At the an estimate of Ce³⁺'s light (r2SCAN+U ΔSCF and a learned potential's force constants) level, FKO10Si4Sr2 (P2_1/c) shows an estimated Stokes shift of Ce³⁺ of 0.23 eV and an estimated width of each of Ce³⁺'s two emission bands at 300 K of 192 meV.